When Pa(110) [I4/mmm] deposited on LaBO₃(011) [Pnma] is calculated with r²SCAN+rVV10, the minimum distance across the interface d_min is 2.44 angstrom and the interface dipole is 2.83 eV.

We ran r²SCAN+rVV10 on MnIr(112) [P4/mmm] deposited on HgCdTe₂(100) [P-4m2] [zincblende (110)], lattice match 2 and found that its minimum distance across the interface d_min is 2.65 angstrom and its interface dipole is -0.0404 eV.

When R-3 Mo3Te4(11-20) on P-4m2 AlGaAs2(100) [zincblende (110)] is calculated with r²SCAN+rVV10, the minimum distance across the interface d_min is 2.56 angstrom and the interface dipole is 0.414 eV.

When Im-3m Na(110) on Pnma BaSi2O5(100) is calculated with r²SCAN+rVV10, the minimum distance across the interface d_min is 2.44 angstrom and the interface dipole is 2.23 eV.